1. tetragonal Al2 Ga1 Zn2 (I4/mmm): anisotropic Eliashberg theory in PBEsol T$_c$ (aniso. Eliashberg) 2.3 K